## Ca7Bi3O2 [I4/mmm]
MACE-MPA-0 (machine-learned potential) results
min. optical phonon freq. at Γ (imag. as negative): 43.26 1/cm

## Cu3ZnAl2 [P4/mmm]
MACE-MPA-0 (machine-learned potential) results
min. optical phonon freq. at Γ (imag. as negative): 99.44 1/cm

## ZnOsPd6 [P4/mmm]
MACE-MPA-0 (machine-learned potential) results
min. optical phonon freq. at Γ (imag. as negative): 89.12 1/cm

## IrCo2GeSi2 [P4mm]
DFT (PBEsol) results
min. optical phonon freq. at Γ (imag. as negative): 35.15 1/cm